Calculated properties

Within r2SCAN, O<sub>3</sub>PdSr<sub>2</sub> (Immm, #71) is found to have a unit cell volume of 181.8 Å³ and a number of formula units Z of 2.
ordered MnSe<sub>0.5</sub>Te<sub>0.5</sub> (P4/mmm, #123) was studied in MACE-MPA-0 (machine-learned potential) (remark: not the ground state), where its cell volume V (4 atoms) equals 88.38 Å³ and its volume per atom equals 22.09 Å³.
PtSbSr (P-6m2, #187) was studied in r2SCAN, where its unit cell volume equals 80.95 Å³ and its number of formula units Z equals 1.
Within HSE06, CdO<sub>6</sub>Sb<sub>2</sub> (P4<sub>2</sub>/mnm, #136) is found to have a volume of the conventional unit cell (Z = 2) of 219.6 Å³ and a volume per atom of 12.20 Å³.
Within r2SCAN, MnO<sub>4</sub>Tc (I4<sub>1</sub>md, #109) is found to have a volume of the unit cell of 242.6 Å³ and a number of formula units Z of 4.
Within r2SCAN, K<sub>7</sub>LiTe (P-6m2, #187) is found to have a conventional cell volume (Z = 1) of 556.5 Å³.
Within r2SCAN, AuRb<sub>2</sub>Sn (I-4c2, #120) is found to have a conventional cell volume of 2456 Å³ and a number of formula units Z of 16.
Within PBE, X2-Y2SiO5 (C2/c) is found to have a volume of the unit cell (Z = 8) of 881.3 Å³.
TiAu2 (I4/mmm) was studied in r2SCAN, where its unit-cell volume equals 101.2 Å³, its number of atoms in the cell equals 6 and its volume per atom equals 16.87 Å³.
Within WC, Al2AsSb (P-4m2) is found to have a conventional cell volume (4 atoms) of 103.6 Å³.
Within LAK, La3LuSe6 (Pnnm) is found to have a unit cell volume (40 atoms) of 1144 Å³.
Within r2SCAN, AgLaO<sub>3</sub> (Ama2, #40) is found to have a unit cell volume (Z = 4) of 300.2 Å³.
InSiTe<sub>3</sub> (P-31m, #162) was studied in HSE06+D3, where its volume of the conventional unit cell (10 atoms) equals 290.6 Å³.
pyrite-type CdO<sub>2</sub> was studied in rSCAN, where its cell volume equals 150.7 Å³ and its number of formula units Z equals 4.
Li2AgSb (F-43m) was studied in PBEsol, where its volume of the unit cell (16 atoms) equals 280.3 Å³.
Within r2SCAN, MnV<sub>2</sub> (I4/mmm, #139) is found to have a volume of the conventional unit cell (Z = 2) of 72.76 Å³.
Within r2SCAN, IrO<sub>6</sub>Y<sub>2</sub> (P2<sub>1</sub>2<sub>1</sub>2<sub>1</sub>, #19) is found to have a volume of the conventional unit cell of 483.5 Å³, a number of atoms in the cell of 36 and a volume per atom of 13.43 Å³.
alpha-BeO<sub>4</sub>S was studied in r2SCAN+rVV10, where its volume of the unit cell (Z = 2) equals 134.8 Å³.
AgAuK<sub>2</sub>P<sub>2</sub>Rb<sub>2</sub> (Pm, #6) was studied in MACE-MPA-0 (machine-learned potential), where its unit cell volume equals 482.2 Å³ and its number of atoms in the cell equals 16.
Within r2SCAN, ordered Hf<sub>0.25</sub>Zr<sub>0.75</sub>O<sub>2</sub> (P1, #1) is found to have a volume of the unit cell of 136.0 Å³ and a number of atoms in the cell of 12.
GaInN<sub>5</sub>Sc<sub>3</sub> (Imm2, #44) was studied in SevenNet-0+D3(BJ) (machine-learned potential), where its volume of the unit cell equals 222.7 Å³ and its number of formula units Z equals 2.
PtS<sub>4</sub>Sn (P3m1, #156) was studied in PET-OMat-S+D3(BJ) (machine-learned potential), where its volume of the conventional unit cell (Z = 2) equals 243.7 Å³.
ZnTlAlSe3Te (P1) was studied in r2SCAN+rVV10, where its volume of the conventional unit cell (7 atoms) equals 191.0 Å³ and its volume per atom equals 27.28 Å³.
MgAlGaO4 (Imma) was studied in MACE-MPA-0 (machine-learned potential), where its volume of the conventional unit cell equals 286.3 Å³ and its number of atoms in the cell equals 28.
Within r2SCAN+SOC, BaAg2ZnSi (Imm2) is found to have a volume of the conventional unit cell (10 atoms) of 226.0 Å³.
Within r2SCAN+D4, CsCl-type LiAg (Pm-3m) is found to have a cell volume (Z = 1) of 30.61 Å³ and a volume per atom of 15.30 Å³.
Within r2SCAN, HfPtSi (Pnma, #62) is found to have a cell volume V (Z = 4) of 191.5 Å³.
MoSi2-type PdTi<sub>2</sub> was studied in r2SCAN-L, where its volume of the unit cell equals 96.43 Å³ and its number of atoms in the cell equals 6.
ordered In<sub>0.8</sub>Ga<sub>0.2</sub>N (Imm2, #44) was studied in PET-OMAD-S+D3(BJ) (machine-learned potential), where its volume of the conventional unit cell (20 atoms) equals 287.0 Å³.
AcGaO<sub>3</sub> (Pm-3m, #221) was studied in r2SCAN, where its unit cell volume equals 61.50 Å³ and its number of atoms in the cell equals 5.
Within PBEsol, Rh<sub>9</sub>Ti<sub>2</sub>V (P-3m1, #164) is found to have a unit cell volume of 162.6 Å³ and a number of formula units Z of 1.
C<sub>13</sub>H<sub>13</sub>ClN<sub>2</sub>O<sub>2</sub> (P2<sub>1</sub>, #4) was studied in r2SCAN+rVV10, where its unit-cell volume (Z = 2) equals 585.3 Å³.